Computed values

r²SCAN+U predicts that KCoPt2O6 [P-31m] has a volume of 15.1 Å³/atom.
DFT (PBEsol) gives WIr₂In [P4/mmm] a volume of 15.6 Å³/atom.
r2SCAN meta-GGA gives Sc₃RhGa₂AlSn₂ [Amm2] an electrons per atom (filled shells, Sc 3d) of 1.9, a band centre from the Fermi level (filled shells, Sc 3d) of -2.17 eV, an electrons per atom (filled shells, Rh 4d) of 8.4, a band centre from the Fermi level (filled shells, Rh 4d) of -3.19 eV, an electrons per atom (filled shells, Ga 4s) of 1.1 and a band centre from the Fermi level (filled shells, Ga 4s) of -7.25 eV.
r2SCAN meta-GGA predicts that trigonal Y₂O₂S (for T = 600 K) has a frequency below which heat is carried in 100 nm grains (50%) of 107 cm-1 and a frequency below which heat is carried in 100 nm grains (90%) of 225 cm-1.